First-principles data

Calculations on K2TcBr2Cl4 (space group #12) with r2SCAN+rVV10 yield a magnetic moment per atom of 0.00 Bohr magnetons per atom.
With r2SCAN, we obtain for Y3CuGa3Si2 (yttrium copper gallium silicide) (space group #189) a zz component of the Ga electric-field-gradient tensor in its principal axis system of -4.02 ×10²¹ V/m², a Ga-site field-gradient asymmetry parameter of 0.56, a Ga quadrupolar coupling constant C_Q (absolute value) of 16.6 MHz, a highest Ga NQR frequency of 8.74 MHz, a zz component of the Si electric-field-gradient tensor in its principal axis system of -4.35 ×10²¹ V/m² and a Si-site field-gradient asymmetry parameter of 0.00.
With r2SCAN+rVV10 with HSE06 band edges, we obtain for P4/nmm SrTiN2(001) on I41/amd TiO2(112) a VBO (SrTiN2 − TiO2) of 3.25 eV and a CBO (SrTiN2 − TiO2) of 1.57 eV.
Calculations on MnGa2Se4 (manganese gallium selenide) (space group #121) with r2SCAN yield a specific heat at constant volume at 298 K of 0.323 J/(g K).
With r2SCAN, we obtain for ordered CuIn0.5Ga0.5S2 (space group #82) a phonon free energy at 50 K of 37 meV/atom, a phonon free energy at 100 K of 33 meV/atom, a phonon free energy at 200 K of 16 meV/atom, a phonon free energy at 298 K of -12 meV/atom, a phonon free energy at 600 K of -138 meV/atom and a phonon free energy at 1000 K of -365 meV/atom.
With r2SCAN+SOC, we obtain for hole-type charge carriers in Ba4BiInO8 (barium bismuth indium oxide) (space group #65) a max. power factor/τ (T = 300 K) of 11 ×10¹⁰ W/(m K² s), a max. power factor/τ (T = 600 K) of 19 ×10¹⁰ W/(m K² s) and a max. power factor/τ (T = 900 K) of 23 ×10¹⁰ W/(m K² s).
With HSE06, we obtain for In on Hf's site next to Mg on Hf's site in monoclinic HfO2 (space group P21/c) (remark: the host may rearrange around In_Hf–Mg_Hf(+2); the host may rearrange around In_Hf–Mg_Hf(+1)) a (2+/+) level relative to the valence band maximum of 0.27 eV and a (2+/+) level's depth below the conduction band minimum of 5.42 eV.
With r2SCAN, we obtain for intermetallic Zr2Pt (space group #62) an average Zr Bader charge of 1.44 e and an average Pt Bader charge of -2.89 e.
With r2SCAN, we obtain for intermetallic MgNiPd6 (space group #123) a ρ of 10.3 g/cc.
With r2SCAN+SOC, we obtain for V2Pd8Cu (space group C2/m) a magnetic anisotropy energy (MAE) of 0.12 meV per magnetic atom, a magnetic hardness parameter κ of 2.07, an upper limit of the energy product of 14 kJ/m³ and a spin magnetization μ₀M of 0.26 T.
Calculations on intermetallic Ta2Cu (space group #139) with r2SCAN yield a reflectance at 450 nm of 56 %, a reflectance at 550 nm of 54 %, a reflectance at 633 nm of 55 % and a reflectance at 650 nm of 56 %.
With r2SCAN, we obtain for KAuF6 (potassium hexafluoroaurate) (space group #166) an elastic tensor component C11 of 36.0 GPa, an elastic tensor component C12 of 18.3 GPa, an elastic tensor component C13 of 9.7 GPa, an elastic tensor component C33 of 48.1 GPa, an elastic tensor component C44 of 7.6 GPa and an elastic tensor component C14 of 0.2 GPa.
Calculations on intermetallic TiV2Mo (space group #123) with r2SCAN yield a Ti 3d projected DOS at the Fermi level (states/eV per Ti atom) of 1.01, a V 3d projected DOS at the Fermi level (states/eV per V atom) of 1.05 and a Mo 4d projected DOS at the Fermi level (states/eV per Mo atom) of 0.51.
Calculations on Mn_Cu in AgCuAl2Te4 (silver copper aluminum telluride) (space group #82) with r2SCAN+rVV10 with HSE06 band edges yield a number of singly occupied orbitals in the +1 charge state of 5 and a number of singly occupied orbitals in the 0 charge state of 4.
With HSE06, we obtain for DyMnO3 (dysprosium manganite) (space group #62) (remark: 4f levels left out) a calculated band gap of 1.91 eV.
Calculations on wolframite-type InVO4 (space group P2/c) with r2SCAN+SOC yield a thermopower S (undoped, T = 900 K) of 95 μV/K.